Simulation summary

[r²SCAN with HSE06 band edges] ZrCu₅–F-terminated diamond (111) interface (remark: this method failed its lab check): n-type SBH = 0.29 eV, p-type SBH = 5.00 eV
[r²SCAN+rVV10 with HSE06 band edges] P63/mcm Zr5Si3(10-10) on F-43m CdTe(110) (remark: this method failed a lab check: a barrier's change between two metals on one substrate): n-type SBH = 0.15 eV, p-type SBH = 1.14 eV
[r²SCAN+rVV10 with HSE06 band edges] F4̄3m CdTe (110) covered by P2₁/m ZrTe₃ (001) (remark: this method failed a lab check: a barrier's change between two metals on one substrate): n-type SBH = 0.78 eV, p-type SBH = 0.51 eV
[r²SCAN with HSE06 band edges] TiN–GaP (100) interface (remark: this method failed a lab check: a barrier's change between two contacts on one III–V crystal; this method failed a lab check: a barrier's change between two nitrides or other such compounds on Si or Ge): n-type SBH = 1.14 eV, p-type SBH = 1.09 eV
[r²SCAN+rVV10 with HSE06 band edges] P4₂/mnm ZnSb₂O₆ (100) covered by Im3̄m Ta (100) (remark: this method failed a lab check: a barrier's change between two metals on one substrate): n-type SBH = -0.329 eV, p-type SBH = 3.14 eV
[r²SCAN+rVV10 with HSE06 band edges] I41/amd Sn(101) on P-1 HfZrO4(110) [baddeleyite (110)] (remark: this method failed a lab check: a barrier's change between two metals on one substrate): n-type SBH = 1.37 eV, p-type SBH = 4.00 eV
[r²SCAN+rVV10 with HSE06 band edges] 1L-PdSe₂ contacted by Ti (0001) (remark: the sheet didn't stay whole; this method failed a lab check: a barrier's change between two contacts, against spectra): n-type SBH = 1.08 eV, p-type SBH = 1.17 eV
[r²SCAN+rVV10 with HSE06 band edges] Fm3̄m LiCl (100) covered by Pmmn Cu₃Al (001) (remark: this method failed a lab check: a barrier's change between two metals on one substrate): n-type SBH = 4.15 eV, p-type SBH = 3.74 eV
[r²SCAN with HSE06 band edges] PtAl₂–ZnO (0001) interface (remark: this method failed its lab check): n-type SBH = -1.27 eV, p-type SBH = 3.77 eV
[r²SCAN with HSE06 band edges] NbAu₂–Si (100) interface (remark: this method failed its lab check): n-type SBH = 0.49 eV, p-type SBH = 0.62 eV
[r²SCAN+rVV10 with HSE06 band edges] R-3m PtCoO2(0001) on P212121 Ag2GeO3(001) (remark: this method failed a lab check: a barrier's change between two metals on one substrate): n-type SBH = 0.03 eV, p-type SBH = 1.21 eV
[r²SCAN+rVV10 with HSE06 band edges] P4̄3m Cu₃TaS₄ (110) covered by Fm3̄m CoSi₂ (110) (remark: this method failed a lab check: a barrier's change between two metals on one substrate): n-type SBH = 1.42 eV, p-type SBH = 1.43 eV
[r²SCAN with HSE06 band edges] MoIr on CdSe(0001) (remark: this method failed its lab check): n-type SBH = -0.30 eV, p-type SBH = 1.71 eV
[r²SCAN+rVV10 with HSE06 band edges] F4̄3m AlP (110) covered by Im3̄m W (110) (remark: this method failed a lab check: a barrier's change between two metals on one substrate): n-type SBH = 0.40 eV, p-type SBH = 1.87 eV
[r²SCAN+rVV10 with HSE06 band edges] Fm-3m Ag(111) on C2/m AlNbO4(110) (remark: this method failed a lab check: a barrier's change between two metals on one substrate): n-type SBH = 1.24 eV, p-type SBH = 3.87 eV
[r²SCAN+rVV10 with HSE06 band edges] R3̄m KTbS₂ (0001) covered by R3̄m Y₂C (0001), coincidence cell 2 (remark: this method failed a lab check: a barrier's change between two metals on one substrate; 4f levels left out): n-type SBH = 2.87 eV, p-type SBH = 0.268 eV